{"formula": "WGaBr6", "sg": "F-43m", "xc": "DFT (PBEsol)", "unit cell volume (32 atoms) [Å³]": 995.2, "volume per atom [Å³]": 31.10}
{"formula": "ScPtCuIn", "sg": "F-43m", "xc": "HSE06 hybrid DFT", "volume of the conventional unit cell (16 atoms) [Å³]": 273.3}
{"formula": "Rb2CuTaSe4", "sg": "Fddd, No. 70", "xc": "r2SCAN+rVV10", "volume of the unit cell (64 atoms) [Å³]": 1932, "volume per atom [Å³]": 30.19}
{"formula": "ordered LiCl0.8Br0.2", "sg": "Immm, No. 71", "xc": "PET-OMAD-S (machine-learned potential)", "volume of the unit cell (20 atoms) [Å³]": 340.1}